Simulation summary

crystal; space group; method; result
Ti3Ag4; I4/mmm, No. 139; hybrid DFT (HSE06); "volume of the conventional unit cell 237.7 Å³; number of formula units Z 2"
Tl2PbTcBr8; P2/m; r2SCAN+rVV10; "volume of the conventional unit cell 412.4 Å³; number of atoms in the cell 12"
CsCuS6; P-1, No. 2; r2SCAN+rVV10; volume of the conventional unit cell (32 atoms) 791.4 Å³
ordered MoOI3.5Br0.5; P1, No. 1; r2SCAN+rVV10; "volume of the conventional unit cell 358.6 Å³; number of atoms in the cell 12"
HfTiMnNi; P4mm, No. 99; DFT (r2SCAN); volume of the conventional unit cell (Z = 1) 57.57 Å³
Cs2AuBi; Cmcm, No. 63; DFT (PBEsol); volume of the conventional unit cell (16 atoms) 678.0 Å³
Sr7Ta4V2O21; R32, No. 155; DFT (r2SCAN); "volume of the conventional unit cell (hexagonal axes) 1300 Å³; number of atoms in the cell 102"
Pt9Al2Ga; P-3m1, No. 164; HISS; "volume of the conventional unit cell 174.2 Å³; number of formula units Z 1"
Na7Lu3Ti2O12; P2, No. 3; hybrid DFT (HSE06); "volume of the conventional unit cell 292.6 Å³; number of atoms in the cell 24; volume per atom 12.19 Å³"
Al3B5N8; Pmm2; rev-vdW-DF2; "volume of the conventional unit cell 171.7 Å³; number of formula units Z 1"
ScTaO4; Pnc2, No. 30; DFT (r2SCAN); volume of the conventional unit cell (Z = 2) 140.7 Å³
YNiIn5; P4/mmm, No. 123; DFT (r2SCAN); "volume of the conventional unit cell 156.4 Å³; number of atoms in the cell 7"